C4H2CoN2O5S (P21) / r2SCAN+rVV10 / largest spin moment within a sphere 2.57 μB / mean spin splitting in the top 1 eV of filled states 0.009 eV / mean spin splitting in the bottom 1 eV of empty states 0.008 eV / best other order less best altermagnet 0.1 meV per magnetic atom
Ba$_{3}$Cr$_{2}$O$_{7}$ (P$\bar{1}$, triclinic) / r2SCAN+U / largest spin moment within a sphere 1.75 μB